Crystal  Space group  Method  Result
MgIr  C2/m  r2SCAN  convex hull distance ΔE$_{hull}$ 7 meV per atom; atomisation energy per atom 4.81 eV per atom; density of states at the Fermi level 0.28 per eV per atom; Sommerfeld parameter γ from the bare DOS at E$_{F}$ 1.30 mJ/(mol K²); D$_{calc}$ 11.71 g cm⁻³; energy of formation including the spin-orbit interaction -0.382 eV per atom
La₃AuN  P4/mbm  r²SCAN+rVV10  convex hull distance ΔE$_{hull}$ 56 meV per atom; atomisation energy per atom 5.25 eV per atom; density of states at the Fermi level 0.72 per eV per atom; Sommerfeld parameter γ from the bare DOS at E$_{F}$ 8.45 mJ/(mol K²); D$_{calc}$ 8.29 g cm⁻³; energy of formation including the spin-orbit interaction -1.002 eV per atom
WMoRh6  P-6m2  r2SCAN  convex hull distance ΔE$_{hull}$ 0.0 meV per atom; atomisation energy per atom 6.05 eV per atom; density of states at the Fermi level 0.81 per eV per atom; Sommerfeld parameter γ from the bare DOS at E$_{F}$ 15.28 mJ/(mol K²); D$_{calc}$ 13.28 g cm⁻³; energy of formation including the spin-orbit interaction -0.267 eV per atom
Cu₃RuF₈  P2₁  r²SCAN+U  convex hull distance ΔE$_{hull}$ 92 meV per atom; density of states at the Fermi level 0.31 per eV per atom; Sommerfeld parameter γ from the bare DOS at E$_{F}$ 8.9 mJ/(mol K²); D$_{calc}$ 4.95 g cm⁻³
orthorhombic LaYAuSi$_{3}$  Fmmm, No. 69  r2SCAN  convex hull distance ΔE$_{hull}$ 23 meV per atom; atomisation energy per atom 5.10 eV per atom; density of states at the Fermi level 0.34 per eV per atom; Sommerfeld parameter γ from the bare DOS at E$_{F}$ 4.80 mJ/(mol K²); D$_{calc}$ 6.64 g cm⁻³; energy of formation including the spin-orbit interaction -0.870 eV per atom
orthorhombic Y$_{3}$Pt$_{4}$Si$_{4}$  Immm, No. 71  r2SCAN  convex hull distance ΔE$_{hull}$ 66 meV per atom; atomisation energy per atom 6.06 eV per atom; density of states at the Fermi level 0.31 per eV per atom; Sommerfeld parameter γ from the bare DOS at E$_{F}$ 8.1 mJ/(mol K²); D$_{calc}$ 9.91 g cm⁻³; energy of formation including the spin-orbit interaction -1.156 eV per atom
Ag2Au5Sb  Cmmm  r2SCAN  convex hull distance ΔE$_{hull}$ 79 meV per atom; atomisation energy per atom 3.16 eV per atom; density of states at the Fermi level 0.29 per eV per atom; Sommerfeld parameter γ from the bare DOS at E$_{F}$ 5.36 mJ/(mol K²); D$_{calc}$ 14.9 g cm⁻³; energy of formation including the spin-orbit interaction 0.026 eV per atom
orthorhombic La$_{5}$Sn$_{2}$Se$_{2}$  Cmce, No. 64  r²SCAN+rVV10  convex hull distance ΔE$_{hull}$ 104 meV per atom; atomisation energy per atom 5.13 eV per atom; density of states at the Fermi level 0.65 per eV per atom; Sommerfeld parameter γ from the bare DOS at E$_{F}$ 13.86 mJ/(mol K²); D$_{calc}$ 6.71 g cm⁻³; energy of formation including the spin-orbit interaction -1.408 eV per atom
Ca4Ni3Ga  Pmm2  r2SCAN  convex hull distance ΔE$_{hull}$ 56 meV per atom; atomisation energy per atom 3.33 eV per atom; density of states at the Fermi level 0.60 per eV per atom; Sommerfeld parameter γ from the bare DOS at E$_{F}$ 11.36 mJ/(mol K²); D$_{calc}$ 3.66 g cm⁻³
hexagonal Mg$_{2}$Zn  P6$_{2}$22, No. 180  r2SCAN  convex hull distance ΔE$_{hull}$ 7 meV per atom; atomisation energy per atom 1.71 eV per atom; density of states at the Fermi level 0.38 per eV per atom; Sommerfeld parameter γ from the bare DOS at E$_{F}$ 2.67 mJ/(mol K²); D$_{calc}$ 3.24 g cm⁻³
SrRh2Ga2  P4/nmm  r2SCAN  convex hull distance ΔE$_{hull}$ 39 meV per atom; atomisation energy per atom 4.40 eV per atom; density of states at the Fermi level 0.38 per eV per atom; Sommerfeld parameter γ from the bare DOS at E$_{F}$ 4.45 mJ/(mol K²); D$_{calc}$ 7.57 g cm⁻³
tetragonal Nb$_{2}$FePd  P4/mmm, No. 123  r2SCAN  convex hull distance ΔE$_{hull}$ 95 meV per atom; atomisation energy per atom 5.50 eV per atom; density of states at the Fermi level 0.62 per eV per atom; Sommerfeld parameter γ from the bare DOS at E$_{F}$ 5.80 mJ/(mol K²); D$_{calc}$ 9.38 g cm⁻³